{"formula": "Rb2LiTiBr6", "sg": "C2/m", "xc": "r²SCAN+U+rVV10", "DOS effective mass md* of the conduction band [mₑ]": 2.2, "electron effective density of states (Nc) at 300 K [per cm³]": 8e+19, "gap to the next-higher conduction band in the same spin channel [eV]": 0.06, "energy of the opposite-spin conduction band minimum above the CBM [eV]": 0.70, "effective mass of holes [mₑ]": 3.7, "effective hole mass for density of states calculations [mₑ]": 2.8}
{"formula": "C6H14MgN8O14", "sg": "P-1", "xc": "r²SCAN+rVV10", "DOS effective mass md* of the conduction band [mₑ]": 4.7, "electron effective density of states (Nc) at 300 K [per cm³]": 2.6e+20, "E_CB2 − E_CB1 [eV]": 0.13, "effective mass of holes [mₑ]": 10, "effective hole mass for density of states calculations [mₑ]": 12, "VB effective density of states at 300 K [per cm³]": 9.8e+20}
{"formula": "CrGe2F6", "sg": "C2/c", "xc": "r²SCAN+U+rVV10", "DOS effective mass md* of the conduction band [mₑ]": 3.1, "electron effective density of states (Nc) at 300 K [per cm³]": 1.4e+20, "gap to the next-higher conduction band in the same spin channel [eV]": 0.76, "effective hole mass for density of states calculations [mₑ]": 30, "VB effective density of states at 300 K [per cm³]": 4.2e+21, "valence-band separation Ev1 − Ev2 within the VBM spin channel [eV]": 0.79}
{"formula": "CdBaSbCl", "sg": "P4/nmm", "xc": "r²SCAN+rVV10", "DOS effective mass md* of the conduction band [mₑ]": 0.29, "electron effective density of states (Nc) at 300 K [per cm³]": 4e+18, "E_CB2 − E_CB1 [eV]": 1.52, "effective mass of holes [mₑ]": 0.46, "effective hole mass for density of states calculations [mₑ]": 1.5, "VB effective density of states at 300 K [per cm³]": 4.4e+19}
{"formula": "C6H12PN3", "sg": "R3m", "xc": "r²SCAN+rVV10", "DOS effective mass md* of the conduction band [mₑ]": 1.8, "electron effective density of states (Nc) at 300 K [per cm³]": 6.2e+19, "E_CB2 − E_CB1 [eV]": 0.60, "effective mass of holes [mₑ]": 2.5, "effective hole mass for density of states calculations [mₑ]": 10, "VB effective density of states at 300 K [per cm³]": 8e+20}
{"formula": "VCs2Cl3F", "sg": "Immm", "xc": "r²SCAN+U+rVV10", "DOS effective mass md* of the conduction band [mₑ]": 6.9, "electron effective density of states (Nc) at 300 K [per cm³]": 4.6e+20, "gap to the next-higher conduction band in the same spin channel [eV]": 0.56, "effective hole mass for density of states calculations [mₑ]": 29, "VB effective density of states at 300 K [per cm³]": 3.9e+21, "valence-band separation Ev1 − Ev2 within the VBM spin channel [eV]": 0.03}
{"formula": "LuBaLiS3", "sg": "Cmcm", "xc": "DFT (r2SCAN)", "DOS effective mass md* of the conduction band [mₑ]": 0.51, "electron effective density of states (Nc) at 300 K [per cm³]": 9.2e+18, "E_CB2 − E_CB1 [eV]": 0.72, "effective mass of holes [mₑ]": 0.81, "effective hole mass for density of states calculations [mₑ]": 1.1, "VB effective density of states at 300 K [per cm³]": 2.8e+19}
{"formula": "C18H14F4I2N2S2", "sg": "P-1", "xc": "r²SCAN+rVV10", "DOS effective mass md* of the conduction band [mₑ]": 7.1, "electron effective density of states (Nc) at 300 K [per cm³]": 4.7e+20, "E_CB2 − E_CB1 [eV]": 0.07, "effective mass of holes [mₑ]": 5.7, "effective hole mass for density of states calculations [mₑ]": 7.9, "VB effective density of states at 300 K [per cm³]": 5.6e+20}
{"formula": "UTl2Te2O8", "sg": "P-1", "xc": "DFT (r2SCAN)", "DOS effective mass md* of the conduction band [mₑ]": 26, "electron effective density of states (Nc) at 300 K [per cm³]": 3.3e+21, "E_CB2 − E_CB1 [eV]": 0.10, "effective mass of holes [mₑ]": 3.3, "effective hole mass for density of states calculations [mₑ]": 4.6, "VB effective density of states at 300 K [per cm³]": 2.5e+20}
{"formula": "Dy2Na3SbTe6", "sg": "C2/m", "xc": "r²SCAN+rVV10", "DOS effective mass md* of the conduction band [mₑ]": 2.4, "electron effective density of states (Nc) at 300 K [per cm³]": 9e+19, "E_CB2 − E_CB1 [eV]": 0.03, "effective mass of holes [mₑ]": 0.96, "effective hole mass for density of states calculations [mₑ]": 3.2, "VB effective density of states at 300 K [per cm³]": 1.5e+20}
{"formula": "ZrCrF6", "sg": "I4/mmm", "xc": "r²SCAN+U", "DOS effective mass md* of the conduction band [mₑ]": 4.8, "electron effective density of states (Nc) at 300 K [per cm³]": 2.6e+20, "gap to the next-higher conduction band in the same spin channel [eV]": 0.43, "effective mass of holes [mₑ]": 2.9, "effective hole mass for density of states calculations [mₑ]": 6.4, "VB effective density of states at 300 K [per cm³]": 4.1e+20}
{"formula": "ScCeO2Se", "sg": "P4mm", "xc": "DFT (r2SCAN)", "DOS effective mass md* of the conduction band [mₑ]": 4.2, "electron effective density of states (Nc) at 300 K [per cm³]": 2.1e+20, "gap to the next-higher conduction band in the same spin channel [eV]": 0.01, "effective mass of holes [mₑ]": 42, "effective hole mass for density of states calculations [mₑ]": 23, "VB effective density of states at 300 K [per cm³]": 2.8e+21}
{"formula": "C12H6CdF2N2O4", "sg": "C2/c", "xc": "r²SCAN+rVV10", "DOS effective mass md* of the conduction band [mₑ]": 3.1, "electron effective density of states (Nc) at 300 K [per cm³]": 1.3e+20, "E_CB2 − E_CB1 [eV]": 0.12, "effective mass of holes [mₑ]": 3.6, "effective hole mass for density of states calculations [mₑ]": 8.3, "VB effective density of states at 300 K [per cm³]": 6e+20}
{"formula": "MnKICl2", "sg": "P21/m", "xc": "r²SCAN+U+rVV10", "DOS effective mass md* of the conduction band [mₑ]": 6.0, "electron effective density of states (Nc) at 300 K [per cm³]": 3.7e+20, "gap to the next-higher conduction band in the same spin channel [eV]": 0.01, "effective mass of holes [mₑ]": 5.1, "effective hole mass for density of states calculations [mₑ]": 4.7, "VB effective density of states at 300 K [per cm³]": 2.5e+20}
{"formula": "SnInMnCl5", "sg": "C2/c", "xc": "r²SCAN+U+rVV10", "DOS effective mass md* of the conduction band [mₑ]": 1.8, "electron effective density of states (Nc) at 300 K [per cm³]": 6.3e+19, "gap to the next-higher conduction band in the same spin channel [eV]": 0.13, "effective mass of holes [mₑ]": 2.6, "effective hole mass for density of states calculations [mₑ]": 3.9, "VB effective density of states at 300 K [per cm³]": 1.9e+20}
{"formula": "SnZnBaF6", "sg": "P3", "xc": "DFT (r2SCAN)", "DOS effective mass md* of the conduction band [mₑ]": 1.8, "electron effective density of states (Nc) at 300 K [per cm³]": 6e+19, "E_CB2 − E_CB1 [eV]": 0.99, "effective mass of holes [mₑ]": 3.7, "effective hole mass for density of states calculations [mₑ]": 6.2, "VB effective density of states at 300 K [per cm³]": 3.9e+20}